Calculations on InFe₁₆Ti₄Hf₃ (space group P4̄3m) (double counting: fixed, bands: r2scan, kelvin: 600) with r²SCAN+DMFT at 600 K with a fixed double counting yield a relative DMFT spectral weight of the magnetic ions at the poorer gap edge (taken as 0 for no gap or a gap set by a wide band) of 0.00 %. With PBEsol+DMFT at 600 K with J = 0 eV and a fixed double counting, we obtain for Ti4Ni2As3 (space group Amm2) (j: 0.0, double counting: fixed, bands: pbesol, kelvin: 600) a relative DMFT spectral weight of the magnetic ions at the poorer gap edge (taken as 0 for no gap or a gap set by a wide band) of 0.00 %.